cubic ZrOS, N replacing S (N_{S})
functional: r2SCAN with HSE06 band edges
trap level Et − Ev (+3/+2): 0.27 eV
trap depth Ec − Et (+3/+2): 3.27 eV
trap level Et − Ev (+2/+1): 0.60 eV
trap depth Ec − Et (+2/+1): 2.94 eV
trap level Et − Ev (+1/-1): 1.00 eV
trap depth Ec − Et (+1/-1): 2.54 eV

YRh5P2 (space group No. 71)
functional: r2SCAN
spectral width of the indefinite-permittivity range: 0.00 eV
mean interband ε″ (800–2500 nm): 38

PdZr3S6 (space group No. 148)
functional: r2SCAN
C_abs/V of a small sphere in water (400–700 nm): 13 μm²/μm³
C_abs/V of a small sphere in water (700–1350 nm): 7.6 μm²/μm³

amorphous Ge0.9Ta0.1O2.05 on 4H-SiC
functional: r2SCAN
remark: a learned potential made the glass
volumetric mass density of the gate dielectric: 3.858 g/cm3
ε_inf (insulator): 2.632

Ba2ScRuO6 (space group No. 225)
functional: r2SCAN
Ba 5p orbital occupancy per atom: 5.9
occupied Ba 5p band center relative to the valence band maximum: -10.94 eV
Sc 3d orbital occupancy per atom: 1.3
occupied Sc 3d band center relative to the valence band maximum: -3.24 eV
Ru 4d orbital occupancy per atom: 5.6
occupied Ru 4d band center relative to the valence band maximum: -4.27 eV

Ba5Nb2O9(O2) (space group No. 15), (001) facet, terminated by half a plane of O over Ba, from the bulk band edges
functional: HSE06
surface IP: 3.81 eV

C11H12AgBrN2 (space group No. 2)
functional: r2SCAN+rVV10
G: 6.3 GPa
Young's modulus: 16.5 GPa
lateral contraction ratio ν: 0.30
mass density: 2.20 g/cm3
bulk modulus: 13.1 GPa
elastic anisotropy index Aᵁ: 1.5

AgCuTl2Cl6 (space group No. 139)
functional: PBEsol
incompressibility: 33 GPa